DFT results

Ga2N3NbZr4 in R3m by PBE -> net magnetic moment 0.00 μB/atom